Simulation summary

Calculations on SiTeS (P21/c) with DFT-HSE06 yield a computed minimum vertical gap between the valence and conduction bands of 2.75 eV, a computed energy gap including spin-orbit interaction of 2.64 eV and a computed direct band gap with SOC of 2.72 eV.
Calculations on rhombohedral K2Sn2O3 (R-3m) with DFT-r2SCAN yield a computed minimum vertical gap between the valence and conduction bands of 1.36 eV and a computed energy gap including spin-orbit interaction of 1.25 eV.
With DFT-HSE06, we obtain for orthorhombic Cd3Tb2Ba4S10 (Cmc2_1) (remark: 4f levels left out) a computed minimum vertical gap between the valence and conduction bands of 2.80 eV.
With DFT-HSE06, we obtain for CsSb(SO4)2 (P212121) a computed minimum vertical gap between the valence and conduction bands of 5.68 eV, a computed energy gap including spin-orbit interaction of 5.57 eV and a computed direct band gap with SOC of 5.59 eV.
Calculations on tetragonal AlNaSe2 (I4/mcm) with DFT-r2SCAN yield a computed minimum vertical gap between the valence and conduction bands of 3.28 eV.
With GW (G0W0@HSE06), we obtain for pyrochlore V2Y2O7 a computed minimum vertical gap between the valence and conduction bands of 2.35 eV, a computed energy gap including spin-orbit interaction of 2.17 eV, a separation of the spin-resolved valence band edges Ev↑ and Ev↓ of 1.26 eV, a magnitude of the conduction-band-edge exchange splitting of 0.75 eV, a spectral weight of the quasiparticle peak at the VBM of 0.74 and a QP weight at the CBM of 0.75.
With DFT-HSE06, we obtain for Zn2NiSbO6 (P21/m) a computed minimum vertical gap between the valence and conduction bands of 1.47 eV and a computed energy gap including spin-orbit interaction of 1.28 eV.
Calculations on Al2SnSi2O8 (P-3) with DFT-HSE06 yield a computed minimum vertical gap between the valence and conduction bands of 5.01 eV.
With DFT-HSE06, we obtain for rhombohedral Sc2CS (R-3m) a computed minimum vertical gap between the valence and conduction bands of 1.11 eV, a computed energy gap including spin-orbit interaction of 0.20 eV and a computed direct band gap with SOC of 1.11 eV.
Calculations on orthorhombic TcPbO4Cl (Pmn2_1) with DFT-HSE06 yield a computed minimum vertical gap between the valence and conduction bands of 3.92 eV, a computed energy gap including spin-orbit interaction of 3.61 eV and a computed direct band gap with SOC of 3.81 eV.
With DFT-r2SCAN, we obtain for rhombohedral Ba2NF (R-3m) a computed minimum vertical gap between the valence and conduction bands of 1.20 eV.
Calculations on triclinic C14H11ClF3N (P-1) with DFT-HSE06 yield a computed minimum vertical gap between the valence and conduction bands of 3.04 eV and a computed energy gap including spin-orbit interaction of 2.90 eV.
With DFT-HSE06, we obtain for monoclinic RhHg2KF8 (P2/m) a computed minimum vertical gap between the valence and conduction bands of 2.60 eV, a computed energy gap including spin-orbit interaction of 2.53 eV and a computed direct band gap with SOC of 2.55 eV.
Calculations on trigonal GaGeO3 (P-31m) with HSEsol yield a computed minimum vertical gap between the valence and conduction bands of 4.16 eV, a mass per unit volume of 5.19 g/cc and a decomposition energy ΔEd (compound minus competing phases) of 51 meV/atom.
Calculations on LiCrS2 (P63mc) with DFT-HSE06 yield a computed minimum vertical gap between the valence and conduction bands of 2.69 eV.
Calculations on K2AgMgBr5 (Cmc21) with r2SCAN+rVV10 yield a computed minimum vertical gap between the valence and conduction bands of 3.37 eV.